Calculated properties

FeMn₂Te₃ (R3̄c, #167) by revPBE (remark: another spin order may be lower) → total spin moment 8.38 μB per formula unit
Al₂Na₅P (P6̄m2, #187) by LAK → total magnetic moment per formula unit 0.00 μB
Fe3Co2Ni (P4/mmm) by WC → net moment 12.27 μB/formula unit
Ca₂Ge₂Mn (C2/m, #12) by r2SCAN meta-GGA → magnetic moment per formula unit 0.00 μB
LiPd₃ (Pm3̄m, #221) by r2SCAN meta-GGA → net magnetic moment 0.00 μB/formula unit
Th2GeN2 (I4/mmm) by r2SCAN meta-GGA (remark: the magnetic order is undecided) → net moment 0.00 μB per formula unit
Ir₃Si₂ (R3̄c, #167) by r2SCAN meta-GGA → magnetic moment per formula unit 0.00 μB
H2CuSO5 (P-1) by LDA+U (remark: other calculations of this phase find no net moment) → total magnetic moment 1.00 μB/formula unit
RbCoF4 (C2/c) by r2SCAN+U → net magnetic moment 0.00 μB/formula unit
Zn7Mo6O24 (P-1) by r2SCAN+U → magnetic moment 0.00 μB/formula unit
CuZr (Pm3̄m, #221) by DFT (PBEsol) (remark: doubtful) → total spin moment 0.22 μB per formula unit
Ba₂GeO₃ (P2₁/m, #11) by r2SCAN meta-GGA → total spin moment 0.00 μB per formula unit